Simulation summary

* PdMn4Nb5 (space group C2/m, no. 12), double counting: fixed, bands: r2scan, kelvin: 600: r²SCAN+DMFT at 600 K with a fixed double counting minimum of the magnetic-ion character at the VBM and at the CBM (DMFT, 0 if gapless or if the gap is set by a wide band) 0.00 %